Q: What does HSE06 hybrid DFT give for Cu4Zn3Al in I4/mmm?
A: The cell volume V (Z = 2) is 208.5 Å³ and the volume per atom is 13.03 Å³.

Task: estimate the vdW-DF-C09 result for chalcopyrite CdGeP2 in I-42d, No. 122.
Answer: volume of the unit cell (16 atoms) 363.6 Å³

Task: estimate the r2SCAN meta-GGA result for As2 Cu1 Dy1 in P4/nmm, No. 129.
Answer: cell volume 148.3 Å³ and number of formula units Z 2

Task: estimate the DFT (PBEsol) result for Hf6 P2 Ti1 Zr1 in P4/mmm, No. 123.
Answer: unit cell volume (10 atoms) 218.3 Å³

Task: estimate the PET-MAD-S 1.6 (machine-learned potential) result for YB12 in Fm-3m.
Answer: volume of the unit cell 418.6 Å³ and number of atoms in the cell 52

Task: estimate the DFT (PBEsol) result for RhCuAl2 in P4/mmm.
Answer: unit cell volume (Z = 1) 52.21 Å³ and volume per atom 13.05 Å³

Task: estimate the r2SCAN meta-GGA result for HfRh2Ag in P4/mmm.
Answer: unit cell volume (Z = 1) 63.04 Å³

Q: What does r2SCAN meta-GGA give for O6 Pb2 Sb1 Y1 in R3, No. 146?
A: The volume of the conventional unit cell (hexagonal axes) is 437.7 Å³, the number of atoms in the cell is 30 and the volume per atom is 14.59 Å³.

Task: estimate the HSE06 hybrid DFT result for CaAlSiN3 in P21.
Answer: volume of the conventional unit cell 139.9 Å³ and number of formula units Z 2

Task: estimate the MEAM (force field) result for PdNi3 in P4/mmm.
Answer: unit cell volume 48.10 Å³ and number of atoms in the cell 4

Q: What does r2SCAN meta-GGA give for Zn2Te3O8 in C2/c?
A: The conventional cell volume is 768.6 Å³, the number of formula units Z is 4 and the volume per atom is 14.78 Å³.

Task: estimate the PET-OMat-S (machine-learned potential) result for Br2 Cs1 I4 In2 Y1 in P1, No. 1.
Answer: cell volume (Z = 1) 487.0 Å³

Q: What does DFT-LDA give for Cu1 Nb2 Pt1 in I4/mmm, No. 139?
A: The unit-cell volume is 119.7 Å³ and the number of atoms in the cell is 8.

Task: estimate the r2SCAN+rVV10 result for Ca1 Cl6 Mn1 in C2, No. 5.
Answer: unit cell volume 410.8 Å³, number of formula units Z 2 and volume per atom 25.68 Å³

Q: What does rigid-ion Morse (force field) give for Mg1 O4 Zn3 in P3m1, No. 156?
A: The cell volume V is 187.8 Å³ and the number of formula units Z is 2.

Q: What does DFT (PBEsol) give for rock-salt GaAs?
A: The conventional cell volume is 149.1 Å³, the number of formula units Z is 4 and the volume per atom is 18.63 Å³.

Task: estimate the AM05 result for hexagonal-diamond Ge.
Answer: unit-cell volume 92.83 Å³, number of atoms in the cell 4 and volume per atom 23.21 Å³

Q: What does HISS give for LiNbO3-type ZnTiO3?
A: The volume of the unit cell (hexagonal axes, 30 atoms) is 301.9 Å³.

Q: What does r2SCAN meta-GGA give for Al3 Ti5 in I4/mcm, No. 140?
A: The unit cell volume is 537.7 Å³ and the number of formula units Z is 4.

Task: estimate the r2SCAN meta-GGA result for N3 Ti2 Zr1 in Immm, No. 71.
Answer: volume of the unit cell (Z = 2) 125.0 Å³

Task: estimate the HSE06 hybrid DFT result for Ba1 Ca1 F4 in I4_1/amd, No. 141.
Answer: unit cell volume (24 atoms) 399.8 Å³ and volume per atom 16.66 Å³

Q: What does DFT (PBE) give for Si2 V1 Zr1 in R-3m, No. 166?
A: The volume of the unit cell (hexagonal axes) is 201.3 Å³ and the number of formula units Z is 3.

Q: What does r2SCAN meta-GGA give for Fe5 Ti4 V3 in Amm2, No. 38?
A: The conventional cell volume is 325.0 Å³, the number of atoms in the cell is 24 and the volume per atom is 13.54 Å³.

Task: estimate the revPBE result for Al1 Ba1 F1 S2 in P4/mmm, No. 123.
Answer: volume of the unit cell (Z = 1) 99.68 Å³

Task: estimate the r2SCAN+rVV10 result for H4 K2 Pt1 Rb2 in I4/mmm, No. 139.
Answer: unit cell volume 405.9 Å³ and number of formula units Z 2

Q: What does PET-OMat-S (machine-learned potential) give for AuIn2 in Fm-3m?
A: The unit cell volume (12 atoms) is 293.6 Å³ and the volume per atom is 24.47 Å³.

Q: What does PET-OMAD-S (machine-learned potential) give for Si4GeC3 in P-43m?
A: The conventional cell volume is 101.2 Å³, the number of formula units Z is 1 and the volume per atom is 12.65 Å³.

Q: What does DFT (PBEsol) give for Fe1 Ga1 Mn1 Pd1 in F-43m, No. 216?
A: The cell volume V is 202.2 Å³, the number of atoms in the cell is 16 and the volume per atom is 12.64 Å³.

Task: estimate the r2SCAN meta-GGA result for B4 Co4 Hf1 in I4_1/acd, No. 142.
Answer: volume of the unit cell 660.2 Å³ and number of atoms in the cell 72

Q: What does DFT (PBEsol) give for Mo3 Ta2 in R-3m, No. 166?
A: The unit cell volume (hexagonal axes) is 242.4 Å³ and the number of atoms in the cell is 15.

Q: What does PET-OMat-S (machine-learned potential) give for CoMgTi4O8 in F-43m?
A: The volume of the conventional unit cell (56 atoms) is 621.5 Å³ and the volume per atom is 11.10 Å³.

Task: estimate the r2SCAN meta-GGA result for Pt1 Si2 Sr1 in R-3m, No. 166.
Answer: conventional cell volume (hexagonal axes) 248.3 Å³ and number of formula units Z 3